Calculated properties

PET-OMat-S (machine-learned potential) gives CoNiAl$_{2}$O$_{6}$ (R3, rhombohedral) a cell volume V (hexagonal axes, 30 atoms) of 271.7 Å³ and a volume per atom of 9.058 Å³.
r2SCAN+rVV10 predicts that Hf$_{3}$MnN (Cmcm, orthorhombic) has a cell volume V (Z = 4) of 307.6 Å³.
r2SCAN gives Ni$_{4}$AlB$_{4}$ (Immm, orthorhombic) a cell volume V (Z = 2) of 154.8 Å³ and a volume per atom of 8.600 Å³.
rVV10 predicts that Ag$_{2}$S$_{3}$ (R$\bar{3}$m, rhombohedral) has a cell volume V (hexagonal axes, Z = 3) of 282.0 Å³.